Simulation summary

r2SCAN+rVV10 run on BiCa4OSb (I4mm, No. 107) finished: electron effective mass m* = 0.26 m_0